Computed values

Crystal & Space group & System & Method & Result \\
\hline
cubic HfRhCu$_4$ & F-43m, No. 216 & - & DFT (r2SCAN) & lightness in the CIE L*a*b* color space 79; redness (a*) -2; CIE b* -3; CIELAB chroma C* 4 \\
orthorhombic Cu$_2$CdGeSe$_2$S$_2$ & Fmm2, No. 42 & N$_{\mathrm{Se}}$ & r2SCAN with HSE06 band edges & unpaired electron number in the q = 0 state 1; unpaired electron number in the q = -1 state 0.00 \\
monoclinic Ti$_3$Mo$_5$ & C2, No. 5 & - & PET-OMAD-S (machine-learned potential) & lowest zone-centre optic mode frequency (negative when imaginary) 170.2 1/cm \\
hexagonal YMg$_7$ & P-6m2, No. 187 & - & DFT (r2SCAN) & Re(ε) at 633 nm -21; Im(ε) at 633 nm 13 \\
monoclinic NbPd$_4$In & C2/m, No. 12 & - & DFT (r2SCAN) & average Bader volume per Nb atom 13.6 Å3; average Bader volume per Pd atom 16.9 Å3; average Bader volume per In atom 15.1 Å3 \\
G-phase MnAl$_{12}$ & - & - & DFT (r2SCAN) & DOS(E$_F$) 0.29 per eV per atom \\
rhombohedral Y$_8$PdGe$_3$Te$_4$ & R-3m, No. 166 & - & r2SCAN+rVV10 & spectral position of the reflectivity minimum 500 nm; reflectivity at the bottom of the spectral dip 32 % \\
TiNiPt2 & I4/mmm & - & DFT (r2SCAN) & ω$_p$ 4.02 eV; Fermi-surface rms average of v$_F$ 4.03 ×10⁵ m/s; bulk resistivity × electron mean free path 13.8 ×10⁻¹⁶ Ω m²; lowest Drude plasma frequency 3.72 eV; maximum plasma frequency 4.56 eV; resistivity × MFP along the best axis 10.9 ×10⁻¹⁶ Ω m² \\
monoclinic Al$_2$Te$_2$BrCl & Cm, No. 8 & - & r2SCAN with spin–orbit coupling & r2SCAN band gap with spin-orbit coupling 2.39 eV \\
orthorhombic YIrSi$_2$ (100) surface & Immm, No. 71 & YIrSi$_2$-terminated, with YIrSi$_2$ beneath & DFT (r2SCAN) & scalar surface stress ½ Tr f (positive if tensile) 2.1 N/m \\
tetragonal AgCuHgSiS$_4$ & I-4, No. 82 & - & a photodiode's simulation (drift-diffusion, with HSE06's gap and carriers and r2SCAN's spectrum) & photodetector bandwidth 4.25 GHz; η × f$_{3dB}$ 1.99 GHz; saturation photocurrent density 2132.0 A/cm² \\
monoclinic MoMn$_2$P$_{12}$ & C2/c, No. 15 & at T = 600 K & DFT (r2SCAN) & phonon frequency below which 50% of the heat is carried 116 1/cm; phonon frequency below which 90% of the heat is carried 211 1/cm \\